First-principles data

formula; space group; functional; calculated band gap [eV]
tetragonal ZrK₂I₂Cl₄; I4/mmm, #139; hybrid DFT (HSE06); 3.6